CsNaZnS2 in C2/c by DFT-r2SCAN => hole mass (harmonic mean over directions) 0.909 m_e
Li2GaVO4 in P-1 by r²SCAN+U => energy above hull 33 meV/atom, density 4.61 g/cm³
La4GeSbSe2 in P2/m by r²SCAN+rVV10 => states at the Fermi level per eV per atom of its element (Se 4p) 0.046
Ti2Rh5As in Pbam by DFT-r2SCAN => interband ε2 (0.5 eV) 54, interband ε2 (0.75 eV) 47, interband ε2 (1 eV) 35, interband ε2 (1.25 eV) 31, interband ε2 (1.5 eV) 30, interband ε2 (2 eV) 31
Cr3Si-type Nb3Rh by DFT-r2SCAN => magnetic moment 0.0 μB/atom
AgCd2GaS4 in Pmn2_1, Ag_Cd, growth conditions giving the lowest defect formation energy by r²SCAN with HSE06 band edges => formation energy with Fermi level in mid gap 0.32 eV
SrCaZnP2 in Cmc2_1, electron self-trapping by DFT-r2SCAN (remark: no self-trapped carrier was found) => trapping energy 0.00 eV
Sc3Mg3Pd2 in P-62m by DFT-r2SCAN => field gradient Vzz (Sc) 3.17 ×10²¹ V/m², field gradient's asymmetry (Sc) 0.55, quadrupole coupling size (Sc) 16.8 MHz, highest NQR line (Sc) 3.50 MHz, field gradient Vzz (Mg) -1.55 ×10²¹ V/m², field gradient's asymmetry (Mg) 0.70
C34H24N6O10Zn2 in P-1 by r²SCAN+rVV10 => mean Bader basin volume (N) 14.7 Å³, mean Bader basin volume (H) 5.4 Å³, mean Bader basin volume (Zn) 9.6 Å³, mean Bader basin volume (C) 9.3 Å³, mean Bader basin volume (O) 16.9 Å³
LaAg4Ga2 in Cmmm by DFT-r2SCAN => magnetic moment 0.0 μB/atom
Ba2MgTe3O12 in R-3m by DFT-r2SCAN (remark: has imaginary modes) => electronic permittivity 3.52, refractive index 1.88, birefringence 0.007, reflectance below the gap 0.093, electronic polarisability 28.6 Å³ per formula unit, highest polar longitudinal frequency 835 cm-1
LiLuSeS in P1 by DFT-r2SCAN => volume 21 Å³/atom
Ga5P3Se3 in Pmm2 by DFT-r2SCAN => lattice constant a 3.861 Å, lattice constant b 11.58 Å, lattice constant c 5.507 Å, density 4.575 g/cm³, mean distance to the nearest neighbour 2.368 Å
polar orthorhombic HfO2, sulfur–vacancy pair moving on the oxygen sublattice, +2 charge state by RPA+ on r²SCAN's orbitals (remark: this method missed its lab check) => migration barrier (along [0 0 1]) 1.68 eV
KLi2AgBr4 in I-42m by r²SCAN+rVV10 => energy above hull 90 meV/atom, cohesive energy 3.04 eV/atom, density 3.28 g/cm³
Pb3SnS2Se2 in Cmmm, under 4 GPa by DFT-PBEsol => volume 25 Å³/atom